Computed values

- Be₂Ge₂As₃P [C2, no. 5], substitutional Li on the Be site, in the growth that favours it most: r2SCAN with HSE06 band edges formation energy E_f of the defect with charge 0 for a Fermi level at the top of the valence band 1.36 eV, formation energy E_f of the defect with charge -1 for a Fermi level at the top of the valence band 1.40 eV
- Sr₂ZnP₂ [Ibam, no. 72], substitutional Er on the Sr site, in the growth that favours it most: r2SCAN+rVV10 with HSE06 band edges formation energy E_f of the defect with charge +1 for a Fermi level at the top of the valence band 0.31 eV, formation energy E_f of the defect with charge 0 for a Fermi level at the top of the valence band 1.68 eV
- Rb₂CuTaSe₄ [Fddd, no. 70], substitutional Ba on the Rb site, in the growth that favours it most: r2SCAN+rVV10 with HSE06 band edges (remark: further charges may be stable) formation energy E_f of the defect with charge +1 for a Fermi level at the top of the valence band -0.84 eV
- Y₂TeSe₂ [Immm, no. 71], Y vacancy defect, in the growth that favours it most: r2SCAN+rVV10 with HSE06 band edges formation energy E_f of the defect with charge -3 for a Fermi level at the top of the valence band 6.01 eV
- MgCd₄S₅ [R3m, no. 160], substitutional Al on the Mg site, in the growth that favours it most: r2SCAN+rVV10 with HSE06 band edges formation energy E_f of the defect with charge +1 for a Fermi level at the top of the valence band -1.72 eV, formation energy E_f of the defect with charge 0 for a Fermi level at the top of the valence band 0.63 eV
- Ca₂HfO₄ [Pbam, no. 55], O vacancy defect, site 4g at 0.23 0.04 0, in the growth that favours it most: r2SCAN with HSE06 band edges (remark: further charges may be stable) formation energy E_f of the defect with charge +2 for a Fermi level at the top of the valence band -6.03 eV, formation energy E_f of the defect with charge +1 for a Fermi level at the top of the valence band -2.92 eV
- HgGa₄As₄Se [R3m, no. 160], substitutional Tm on the Hg site, in the growth that favours it most: r2SCAN+rVV10 with HSE06 band edges formation energy E_f of the defect with charge +1 for a Fermi level at the top of the valence band 0.97 eV, formation energy E_f of the defect with charge 0 for a Fermi level at the top of the valence band 1.95 eV
- Ga₃O₃(PO₄) [R3m, no. 160], substitutional Sm on the Ga site, in the growth that favours it most: r2SCAN with HSE06 band edges (remark: further charges may be stable) formation energy E_f of the defect with charge +2 for a Fermi level at the top of the valence band 0.33 eV, formation energy E_f of the defect with charge +1 for a Fermi level at the top of the valence band 1.32 eV, formation energy E_f of the defect with charge 0 for a Fermi level at the top of the valence band 2.80 eV
- MoSeS [P-3m1], Se on S's site, in the growth that favours it most: r2SCAN+rVV10 with HSE06 band edges formation energy E_f of the defect with charge 0 for a Fermi level at the top of the valence band -0.05 eV
- InGa₇As₈ [F4̄3m, no. 216], interstitial H atom, in the growth that favours it most: r2SCAN with HSE06 band edges formation energy E_f of the defect with charge +1 for a Fermi level at the top of the valence band 1.42 eV, formation energy E_f of the defect with charge -1 for a Fermi level at the top of the valence band 2.94 eV
- orthorhombic LaGaO3 [Pnma], interstitial La, in the growth that favours it most: r2SCAN with HSE06 band edges (remark: further charges may be stable) formation energy E_f of the defect with charge +3 for a Fermi level at the top of the valence band 0.26 eV
- Cd₂ZnSe₂S [Cmc2₁, no. 36], substitutional In on the Cd site, in the growth that favours it most: r2SCAN+rVV10 with HSE06 band edges formation energy E_f of the defect with charge +1 for a Fermi level at the top of the valence band -1.26 eV, formation energy E_f of the defect with charge 0 for a Fermi level at the top of the valence band 0.74 eV, formation energy E_f of the defect with charge -1 for a Fermi level at the top of the valence band 3.34 eV
- BaCl2·H2O [Pnma], H vacancy, site 4c at 0.08 0.25 0.66, in the growth that favours it most: r2SCAN with HSE06 band edges formation energy E_f of the defect with charge +1 for a Fermi level at the top of the valence band 0.55 eV, formation energy E_f of the defect with charge 0 for a Fermi level at the top of the valence band 1.83 eV, formation energy E_f of the defect with charge -1 for a Fermi level at the top of the valence band 3.71 eV
- Li₃HoSb₂ [P3̄m1, no. 164], interstitial H atom, in the growth that favours it most: r2SCAN with HSE06 band edges formation energy E_f of the defect with charge +1 for a Fermi level at the top of the valence band 2.07 eV, formation energy E_f of the defect with charge 0 for a Fermi level at the top of the valence band 1.52 eV, formation energy E_f of the defect with charge -1 for a Fermi level at the top of the valence band 1.53 eV
- SnTa2O6 [C2/c], Sn on Ta's site, in the growth that favours it most: r2SCAN with HSE06 band edges (remark: further charges may be stable) formation energy E_f of the defect with charge 0 for a Fermi level at the top of the valence band 1.29 eV, formation energy E_f of the defect with charge -1 for a Fermi level at the top of the valence band 1.90 eV
- Sr₂O(CN₂) [R3̄m, no. 166], antisite O on the N sublattice, in the growth that favours it most: r2SCAN with HSE06 band edges formation energy E_f of the defect with charge +1 for a Fermi level at the top of the valence band -0.90 eV, formation energy E_f of the defect with charge 0 for a Fermi level at the top of the valence band 2.42 eV, formation energy E_f of the defect with charge -1 for a Fermi level at the top of the valence band 5.10 eV, formation energy E_f of the defect with charge -2 for a Fermi level at the top of the valence band 9.87 eV, formation energy E_f of the defect with charge -3 for a Fermi level at the top of the valence band 15.03 eV
- Ba₃HfF₁₀ [Cmcm, no. 63], substitutional S on the F site, site 8g at 0.16 0.6 0.25, in the growth that favours it most: r2SCAN with HSE06 band edges (remark: further charges may be stable) formation energy E_f of the defect with charge +3 for a Fermi level at the top of the valence band -6.66 eV, formation energy E_f of the defect with charge +2 for a Fermi level at the top of the valence band -4.12 eV, formation energy E_f of the defect with charge +1 for a Fermi level at the top of the valence band -1.35 eV, formation energy E_f of the defect with charge 0 for a Fermi level at the top of the valence band 2.21 eV, formation energy E_f of the defect with charge -1 for a Fermi level at the top of the valence band 6.64 eV
- InO [I4/mmm, no. 139], interstitial H atom, in the growth that favours it most: r2SCAN with HSE06 band edges formation energy E_f of the defect with charge +1 for a Fermi level at the top of the valence band 0.27 eV, formation energy E_f of the defect with charge 0 for a Fermi level at the top of the valence band 1.88 eV, formation energy E_f of the defect with charge -1 for a Fermi level at the top of the valence band 4.07 eV
- AgHg₂BS₄ [Pmn2₁, no. 31], substitutional Be on the B site, in the growth that favours it most: r2SCAN with HSE06 band edges formation energy E_f of the defect with charge +3 for a Fermi level at the top of the valence band 1.38 eV, formation energy E_f of the defect with charge +2 for a Fermi level at the top of the valence band 0.91 eV, formation energy E_f of the defect with charge +1 for a Fermi level at the top of the valence band 0.60 eV, formation energy E_f of the defect with charge -1 for a Fermi level at the top of the valence band 1.39 eV
- Ruddlesden-Popper Sr2SnO4 [I4/mmm], Sn on Sr's site, in the growth that favours it most: r2SCAN with HSE06 band edges (remark: further charges may be stable) formation energy E_f of the defect with charge +2 for a Fermi level at the top of the valence band -2.83 eV, formation energy E_f of the defect with charge +1 for a Fermi level at the top of the valence band -0.16 eV, formation energy E_f of the defect with charge 0 for a Fermi level at the top of the valence band 1.66 eV
- HfO2 [Pca21], interstitial Li, in the growth that favours it most: r2SCAN with HSE06 band edges (remark: further charges may be stable) formation energy E_f of the defect with charge +1 for a Fermi level at the top of the valence band -2.78 eV, formation energy E_f of the defect with charge 0 for a Fermi level at the top of the valence band 2.42 eV
- Mg2SnSiP4 [I-4], P vacancy, in the growth that favours it most: r2SCAN with HSE06 band edges formation energy E_f of the defect with charge +3 for a Fermi level at the top of the valence band 0.95 eV, formation energy E_f of the defect with charge +2 for a Fermi level at the top of the valence band 1.03 eV, formation energy E_f of the defect with charge +1 for a Fermi level at the top of the valence band 1.16 eV, formation energy E_f of the defect with charge 0 for a Fermi level at the top of the valence band 2.37 eV, formation energy E_f of the defect with charge -1 for a Fermi level at the top of the valence band 3.98 eV, formation energy E_f of the defect with charge -2 for a Fermi level at the top of the valence band 6.66 eV
- Sn₃TeSe₈ [R3̄m, no. 166], Sn vacancy defect, in the growth that favours it most: r2SCAN+rVV10 with HSE06 band edges (remark: further charges may be stable) formation energy E_f of the defect with charge +1 for a Fermi level at the top of the valence band 1.24 eV, formation energy E_f of the defect with charge 0 for a Fermi level at the top of the valence band 1.37 eV, formation energy E_f of the defect with charge -2 for a Fermi level at the top of the valence band 2.87 eV
- AgCd₂GaSe₄ [I4̄2m, no. 121], substitutional Mg on the Ga site, in the growth that favours it most: r2SCAN+rVV10 with HSE06 band edges (remark: further charges may be stable) formation energy E_f of the defect with charge +1 for a Fermi level at the top of the valence band 1.89 eV, formation energy E_f of the defect with charge 0 for a Fermi level at the top of the valence band 0.99 eV, formation energy E_f of the defect with charge -1 for a Fermi level at the top of the valence band 1.30 eV